vdW-DF-cx run on indium chromium nickel oxide (In3Cr2NiO6) in C2/m (remark: not the ground state) finished: computed band gap E_g = 0.00 eV
HSE run on AgSeCl4 in C2/c finished: computed band gap E_g = 0.96 eV
GGA-PBEsol run on InGa6As3Sb4 in R3m, (0001) biaxial strain, ε = -2% finished: computed band gap E_g = 0.00 eV
HSE run on SrLa2O2F4 in I4/mmm finished: computed band gap E_g = 4.46 eV
r²SCAN run on MgCoIn4 intermetallic in Pmma finished: computed band gap E_g = 0.00 eV
HSE run on Gd4Al4O11 in Pm finished: computed band gap E_g = 2.41 eV
HISS run on Cl (chlorine) in Cmce, at 8 GPa finished: computed band gap E_g = 4.76 eV
DD-r2SCANH with spin-orbit coupling run on Lu2TeO6 in P42/mnm finished: computed band gap E_g = 5.89 eV